Computed values

Calculations on tetragonal La$_2$Au$_4$InSn$_3$ intermetallic [P$\bar{4}$m2] with r²SCAN yield a width of the hyperbolic region of 0.00 eV and an average interband contribution to Im(ε) in the 800–2500 nm range of 25.
Calculations on conduction-band electrons in hexagonal BN (boron nitride) [P6$_3$/mmc] with HSE06 with spin–orbit coupling yield a Seebeck coefficient α for a doping density of 1e+18/cm³ at 900 K of -700 μV K⁻¹, a Seebeck coefficient α for a doping density of 1e+19/cm³ at 900 K of -502 μV K⁻¹, a Seebeck coefficient α for a doping density of 1e+20/cm³ at 900 K of -306 μV K⁻¹ and a Seebeck coefficient α for a doping density of 1e+21/cm³ at 900 K of -132 μV K⁻¹.
With r²SCAN, we obtain for LiSi [I41/a] a bulk elastic modulus of 56 GPa.
With r²SCAN, we obtain for Cr23C6-type Co$_{23}$B$_6$ a modulus of rigidity of 82 GPa and a Young modulus of 221 GPa.
Calculations on tetragonal Ca$_3$In$_2$Al intermetallic [P4/mmm] with BEEF-vdW yield an E$_{form}$ of -0.36 eV per atom.
With r²SCAN, we obtain for the (10$\bar{1}$2) facet of trigonal Y$_3$P$_2$Se [P$\bar{3}$m1] (terminated by Y over YP$_2$Se) a γ$_{surf}$ of 0.78 J/m2.
Calculations on rhombohedral La$_3$YZr$_4$O$_{14}$ (lanthanum yttrium zirconium oxide) [R$\bar{3}$m] with r²SCAN yield a band gap pressure coefficient of -6.4 meV/GPa, a calculated ∂E$_g$/∂(ln V) of 1.10 eV, a calculated direct band gap deformation potential ∂E$_g$,dir/∂ln V of 1.10 eV and a K of 171 GPa.
With r²SCAN, we obtain for a neutral vacant aluminum site ($\mathrm{Va_{Al}}$) in tetragonal LiAgAl$_2$Se$_4$ (lithium silver aluminum selenide) [I$\bar{4}$2m] (supercell size: 40 atoms) a calculated widest band gap in the vicinity of the Fermi level of 1.944 eV and a calculated highest occupied to lowest unoccupied eigenvalue gap of 0.000 eV.
With r²SCAN+rVV10, we obtain for orthorhombic BiSc$_2$O$_5$ (bismuth scandium oxide) [Immm] a crystallographic density D$_x$ of 5.69 g/cm3, a ΔE vs. competing phases of 229 meV per atom, a crystal binding energy relative to isolated atoms of 5.81 eV per atom and a N(E$_F$) of 0.16 per eV per atom.
Calculations on monoclinic CoS (cobalt monosulfide) [C2/m] with r²SCAN+rVV10 yield a magnitude of the S quadrupole coupling constant of 1.31 MHz and a highest NQR transition frequency for S of 0.660 MHz.
Calculations on tetragonal LaSc$_4$Zn$_5$ intermetallic [P4/mmm] with r²SCAN yield a La 5d partial density of states at the Fermi level per eV per La atom of 1.54, a La 4f partial density of states at the Fermi level per eV per La atom of 0.16, a Sc 3d partial density of states at the Fermi level per eV per Sc atom of 1.20 and a Zn 3d partial density of states at the Fermi level per eV per Zn atom of 0.019.
With r²SCAN, we obtain for tetragonal MnNi$_5$Zn$_4$ intermetallic [P4/mmm] a lightness (L*) of 79, a CIELAB red-green coordinate a* of -1, a yellowness (b*) of 11 and a C*$_{ab}$ of 11.